Within r²SCAN, SrMg2Ag2 (space group I4/mmm) is found to have a unit cell volume (Z = 4) of 503.8 Å³ and a volume per atom of 25.19 Å³.